calcium bismuth manganese oxide (CaBi2MnO6) (space group R3) by r2SCAN+U => enthalpy of formation -1.90 eV/atom
iron oxide (Fe4O5) (space group Cmcm) by r2SCAN+U => enthalpy of formation -1.54 eV/atom